{"compound": "YRuSi", "space_group": "P4/nmm", "method": "OFR2", "enthalpy of formation [eV per atom]": -0.8}
{"compound": "Nb2 Ru1 Ta1", "space_group": "F-43m", "method": "HSEsol", "density of electronic states g(E) within roughly 0.2 eV on either side of the Fermi level [states/eV per atom]": 0.541, "Fermi-surface average of vF [10⁵ m/s]": 5.404}
{"compound": "Ag2 Ga1 Lu1 Se2 Te2", "space_group": "C2", "method": "r2SCAN+D3(BJ)-ATM", "enthalpy of formation [eV per atom]": -0.7}
{"compound": "LaGa6Al", "space_group": "P4/mmm", "system": "+1% uniaxial strain along [110]", "method": "PET-OMat-S (machine-learned potential)", "strain energy [meV atom⁻¹]": 0.184, "σ (uniaxial, tension positive) [GPa]": 0.267}
{"compound": "As1 P1 Rb2 Zn2", "space_group": "P-6m2", "system": "substitutional aluminum on the zinc site, site 1f at 2/3 1/3 0.5", "method": "r2SCAN+rVV10 with HSE06 band edges", "number of singly occupied orbitals in the +1 charge state": 0.00, "number of singly occupied orbitals in the 0 charge state": 1}
{"compound": "K2 O8 W1", "space_group": "R-3c", "method": "r2SCAN meta-GGA", "⟨V_Bader⟩(K) [Å^3]": 19.5, "⟨V_Bader⟩(W) [Å^3]": 8.5, "⟨V_Bader⟩(O) [Å^3]": 14.5}
{"compound": "Co2 Li1 Sn1", "space_group": "Fm-3m", "method": "r2SCAN meta-GGA", "enthalpy of formation [eV per atom]": 0.1}
{"compound": "S2 Y3", "space_group": "R-3m", "method": "r2SCAN meta-GGA", "density of electronic states at εF [per eV per atom]": 0.35}